We ran r2SCAN meta-GGA on Co1 Si1 V1 (F-43m) and found that its bulk modulus is 209 GPa. We ran r²SCAN+rVV10 on In8 P7 Sb1 (F-43m) and found that its bulk modulus is 66 GPa.